DFT results

Task: estimate the HSE result for TlSbTe$_2$ (thallium antimony telluride) (R$\bar{3}$m).
Answer: ε$_∞$ 28.0, n 5.29, double refraction 0.313, below-bandgap Fresnel reflectance 0.465 and electronic polarizability α$_e$ 28.6 Å³ per formula unit

Task: estimate the HSE result for LaPSe$_4$ (P2$_1$/m).
Answer: ε$_∞$ 5.70, n 2.39, double refraction 0.314, below-bandgap Fresnel reflectance 0.168 and electronic polarizability α$_e$ 25.1 Å³ per formula unit

Experimentally, BaTiGe3O9 (hexagonal, benitoite-like superstructure) has a refractive index of 1.886 (single crystal, at 589 nm, along c, 298 K, quenched).
Q: What does HSE give for benitoite-type BaTiGe$_3$O$_9$?
A: The ε$_∞$ is 3.22, the n is 1.80, the double refraction is 0.053, the below-bandgap Fresnel reflectance is 0.081 and the electronic polarizability α$_e$ is 20.9 Å³ per formula unit.

Task: estimate the r²SCAN result for NaErS$_2$ (R$\bar{3}$m).
Answer: ε$_∞$ 4.76, ionic contribution to the dielectric constant 7.56, n 2.18, double refraction 0.264, below-bandgap Fresnel reflectance 0.138 and electronic polarizability α$_e$ 11.7 Å³ per formula unit

Q: What does r²SCAN and r²SCAN+rVV10 give for Ba$_2$ZnBiP (P2$_1$/m)?
A: The ε$_∞$ is 10.4, the ionic contribution to the dielectric constant is 8.67, the n is 3.23, the double refraction is 0.970, the below-bandgap Fresnel reflectance is 0.278 and the electronic polarizability α$_e$ is 31.3 Å³ per formula unit.

Task: estimate the HSE result for Zn3ScGaO6 (R3m).
Answer: ε$_∞$ 3.71, n 1.93, double refraction 0.014, below-bandgap Fresnel reflectance 0.100 and electronic polarizability α$_e$ 14.3 Å³ per formula unit

Task: estimate the HSE result for SrCaAuSb (F$\bar{4}$3m).
Answer: ε$_∞$ 23.5, n 4.85, double refraction 0.000, below-bandgap Fresnel reflectance 0.433 and electronic polarizability α$_e$ 23.5 Å³ per formula unit

Task: estimate the HSE result for Ba$_2$Mg$_2$As$_2$O (C2/m).
Answer: ε$_∞$ 6.87, n 2.62, double refraction 0.122, below-bandgap Fresnel reflectance 0.200 and electronic polarizability α$_e$ 26.8 Å³ per formula unit